Computed values

According to PET-MAD-S 1.6 (machine-learned potential), LaInS2 (lanthanum indium sulfide) (R-3m, No. 166) has a polycrystalline shear modulus in the Voigt-Reuss-Hill approximation of 18.71 GPa, a Hill-averaged Young's modulus of 49.46 GPa, an elastic stiffness constant C11 of 78.91 GPa, an elastic stiffness constant C12 of 33.36 GPa, an elastic stiffness constant C13 of 32.55 GPa and an elastic stiffness constant C33 of 63.90 GPa.

At the SevenNet-l3i5 (machine-learned potential) level, Cr2HfVN4 (R3m) shows a polycrystalline shear modulus in the Voigt-Reuss-Hill approximation of 80.09 GPa, a Hill-averaged Young's modulus of 221.4 GPa, an elastic stiffness constant C11 of 468.8 GPa, an elastic stiffness constant C12 of 348.3 GPa, an elastic stiffness constant C13 of 238.3 GPa and an elastic stiffness constant C33 of 338.6 GPa.

At the DFT-PBEsol level, In3Ga2P2Sb3 (R3m, No. 160) shows a polycrystalline shear modulus in the Voigt-Reuss-Hill approximation of 22.66 GPa, a Hill-averaged Young's modulus of 59.12 GPa, an elastic stiffness constant C11 of 78.11 GPa, an elastic stiffness constant C12 of 35.48 GPa, an elastic stiffness constant C13 of 30.70 GPa and an elastic stiffness constant C33 of 105.2 GPa.

At the PET-OMAD-S (machine-learned potential) level, HfZr2SnC4 (hafnium zirconium tin carbide) (P3m1, No. 156) shows a polycrystalline shear modulus in the Voigt-Reuss-Hill approximation of 39.12 GPa, a Hill-averaged Young's modulus of 108.0 GPa, an elastic stiffness constant C11 of 216.2 GPa, an elastic stiffness constant C12 of 140.2 GPa, an elastic stiffness constant C13 of 114.3 GPa and an elastic stiffness constant C33 of 188.0 GPa.

According to DFT-r2SCAN, Cs2GeBr4 (I4/mmm, No. 139) has a polycrystalline shear modulus in the Voigt-Reuss-Hill approximation of 7.74 GPa, a Hill-averaged Young's modulus of 20.22 GPa, an elastic stiffness constant C11 of 39.49 GPa, an elastic stiffness constant C12 of 6.41 GPa and an elastic stiffness constant C13 of 7.93 GPa.

At the PET-OMat-S (machine-learned potential) level, Ti3TaC2As2 (P3m1) shows a polycrystalline shear modulus in the Voigt-Reuss-Hill approximation of 110.8 GPa, a Hill-averaged Young's modulus of 275.1 GPa, an elastic stiffness constant C11 of 292.1 GPa, an elastic stiffness constant C12 of 101.0 GPa, an elastic stiffness constant C13 of 130.1 GPa and an elastic stiffness constant C33 of 287.0 GPa.

According to PET-OMAD-S (machine-learned potential), Al2SbBi (I-42d, No. 122) has a polycrystalline shear modulus in the Voigt-Reuss-Hill approximation of 26.16 GPa, a Hill-averaged Young's modulus of 66.02 GPa, an elastic stiffness constant C11 of 69.21 GPa, an elastic stiffness constant C12 of 34.05 GPa, an elastic stiffness constant C13 of 34.52 GPa and an elastic stiffness constant C33 of 71.02 GPa.

At the PET-OMat-S (machine-learned potential) level, the Ta-V-Pd compound TaVPd (P4mm, No. 99) (m/n superlattice, m = 1, n = 1) shows a polycrystalline shear modulus in the Voigt-Reuss-Hill approximation of 53.61 GPa, a Hill-averaged Young's modulus of 146.3 GPa, a highest zone-center phonon frequency of the computed cell of 249.4 cm^-1, a ν_VRH of 0.365, a longitudinal sound speed in the polycrystalline material of 4.593 km s⁻¹ and a speed of sound (shear waves, polycrystal) of 2.119 km s⁻¹.

At the DFT-PBEsol level, TiNbO4 (Pmma) (remark: doubtful) shows a polycrystalline shear modulus in the Voigt-Reuss-Hill approximation of 23.33 GPa, a Hill-averaged Young's modulus of 65.75 GPa, a ν_VRH of 0.409, a longitudinal sound speed in the polycrystalline material of 6.941 km s⁻¹, a speed of sound (shear waves, polycrystal) of 2.718 km s⁻¹ and a Debye temperature from elastic wave velocities of 350.3 K.

At the SevenNet-l3i5 (machine-learned potential) level, Al5N3O3 (Pmm2, No. 25) shows a polycrystalline shear modulus in the Voigt-Reuss-Hill approximation of 65.39 GPa, a Hill-averaged Young's modulus of 167.9 GPa, a ν_VRH of 0.284, a longitudinal sound speed in the polycrystalline material of 8.598 km s⁻¹, a speed of sound (shear waves, polycrystal) of 4.721 km s⁻¹ and a Debye temperature from elastic wave velocities of 692.7 K.

At the MACE-MPA-0 (machine-learned potential) level, RbCu3OSe (P3m1, No. 156) shows a polycrystalline shear modulus in the Voigt-Reuss-Hill approximation of 4.34 GPa, a Hill-averaged Young's modulus of 12.23 GPa, an elastic stiffness constant C11 of 39.46 GPa, an elastic stiffness constant C12 of 28.86 GPa, an elastic stiffness constant C13 of 15.40 GPa and an elastic stiffness constant C33 of 22.22 GPa.

At the MACE-MPA-0 (machine-learned potential) level, AgAlSiO4 (I-4, No. 82) shows a polycrystalline shear modulus in the Voigt-Reuss-Hill approximation of 31.07 GPa, a Hill-averaged Young's modulus of 80.87 GPa, an elastic stiffness constant C11 of 112.0 GPa, an elastic stiffness constant C12 of 34.59 GPa, an elastic stiffness constant C13 of 55.24 GPa and an elastic stiffness constant C33 of 97.55 GPa.